When Nd2GeI2 [P-3m1] is calculated with r2SCAN+rVV10, the lattice thermal conductivity along the most conductive direction at 300 K (BTE, r2SCAN) is 6.73 W m⁻¹ K⁻¹.
When tetragonal NbN (niobium nitride) [I4₁md, No. 109] is calculated with r2SCAN (remark: signs depend on the cell's orientation), the frequency-doubling coefficient d31 is 188 pm/V and the frequency-doubling coefficient d33 is 65.1 pm/V.
We ran r2SCAN on Sc8Fe2Al [C2/m] and found that its orbital-resolved DOS at EF for Sc 3d (eV⁻¹ per Sc atom) is 0.62, its orbital-resolved DOS at EF for Fe 3d (eV⁻¹ per Fe atom) is 0.42 and its orbital-resolved DOS at EF for Al 3p (eV⁻¹ per Al atom) is 0.17.
We ran r2SCAN on orthorhombic Co₅Fe₆WY [Imm2, No. 44] and found that its plasma energy is 1.96 eV, its root-mean-square Fermi velocity is 1.73 ×10⁵ m/s, its resistivity–mean free path product (ρλ) is 26.4 ×10⁻¹⁶ Ω m², its minimum plasma energy ħω_p is 1.70 eV, its Drude plasma energy (maximum over directions) is 2.19 eV and its product of resistivity and electron mean free path along the most favourable axis is 21.7 ×10⁻¹⁶ Ω m².
We ran r2SCAN+rVV10 shifted to the HSE06 gap on rhombohedral NpLa₃Tl₄S₈ [R3̄m, No. 166] and found that its n(0) is 2.52, its optical dielectric constant is 6.36, its refractive index n (λ = 589 nm) is 2.73, its Δn(λ → ∞) is 0.051, its birefringence at 589 nm is 0.138 and its photon energy hν at the 1 per micron onset of direct absorption is 2.44 eV.
When SrV2O4 [Pmmn] is calculated with r2SCAN+U, the magnetization M is 0.00 μB/atom.
We ran r2SCAN+rVV10 on AgC2O2 [P21/c] and found that its K0 is 43 GPa.
When tetragonal BiZnAu₆ [P4/mmm, No. 123] is calculated with r2SCAN, the magnitude of CQ(Bi) is 231 MHz and the maximum bismuth nuclear quadrupole resonance (NQR) frequency is 38.5 MHz.
When an orthorhombic ZnBeS₂(100) slab [Pmn2₁, No. 31] (10.8 Å slab) is calculated with r2SCAN, the surface energy is 0.55 J m⁻².
When a stannite GaZn₂CuS₄(101) slab is calculated with r2SCAN, the surface energy is 0.64 J m⁻².
When tetragonal NiRb₂O₂ [I4/mmm, No. 139] is calculated with HSE06, the computed min. direct gap is 4.28 eV.
We ran r2SCAN+rVV10 on fcc Al (110) on a cubic CuBr (110) substrate and found that its shortest interatomic distance across the interface is 2.40 Å and its interface dipole is -0.581 eV.
When orthorhombic Zr₄CN₃ [Amm2, No. 38] is calculated with AM05, the density of states within about 0.2 eV of the Fermi energy is 0.649 states/eV per atom.
We ran r2SCAN on orthorhombic Ti₂LuLiO₆ [Pmc2₁, No. 26] and found that its mass density is 5.85 g/cm3, its energy relative to competing phases is -15 meV per atom and its cohesive energy is 6.60 eV atom⁻¹.
We ran r2SCAN+rVV10 on C7H6O4N3S2Cl [P1] and found that its formation energy from the elements is -0.33 eV atom⁻¹.
We ran HSE06 on an orthorhombic ZnNa₂S₂(110) slab [Ibam, No. 72] (top layer Na, then S, from the bulk band edges) and found that its surface IP is 4.54 eV.
We ran r2SCAN on triclinic Tl₂GeS₃ [P1̄, No. 2] and found that its modulus of elasticity in shear is 7 GPa and its E is 19 GPa.
We ran PBEsol on a beta-K2SO4-type rubidium molybdate(013) slab and found that its surface energy is 0.21 J m⁻².
When orthorhombic perovskite neodymium scandate (gap: G0W0, wavelength: 193, period: 100, width: 30, height: 150) is calculated with Meep, on r2SCAN with the gap of G0W0@r2SCAN, the wire-grid polarizer extinction ratio at 193 nm is 0.4 dB and the wire-grid transmission for the passed polarisation at 193 nm is 95 %.
When monoclinic As₂TeS₂ [P2₁/c, No. 14] is calculated with r2SCAN+rVV10, the mass density is 4.35 g/cm3, the energy relative to competing phases is 13 meV per atom and the cohesive energy is 3.07 eV atom⁻¹.
We ran r2SCAN-L on hexagonal Ni₂Ge (dinickel germanide) [P6̄2m, No. 189] and found that its computed E_gap is 0.00 eV.
We ran r2SCAN on orthorhombic ZnBiAgO₄ [Imma, No. 74] and found that its plasma energy is 0.52 eV, its root-mean-square Fermi velocity is 1.46 ×10⁵ m/s, its resistivity–mean free path product (ρλ) is 378 ×10⁻¹⁶ Ω m², its minimum plasma energy ħω_p is 0.45 eV, its Drude plasma energy (maximum over directions) is 0.58 eV and its product of resistivity and electron mean free path along the most favourable axis is 337 ×10⁻¹⁶ Ω m².
When mobile electrons in trigonal MgCa₂BaSi₂O₈ [P3̄, No. 147] is calculated with HSE06 + SOC, the S (300 K, doping 1e+18 cm⁻³) is -379 μV K⁻¹, the S (300 K, doping 1e+19 cm⁻³) is -191 μV K⁻¹ and the S (300 K, doping 1e+20 cm⁻³) is -59 μV K⁻¹.
When hexagonal zirconium monoxide [P6̄2m, No. 189] is calculated with r2SCAN, the modulus of elasticity in shear is 127 GPa, the E is 317 GPa, the Poisson's ratio (μ) is 0.25, the mass density is 6.92 g/cm3, the inverse volume compressibility is 210 GPa and the universal elastic anisotropy index is 0.05.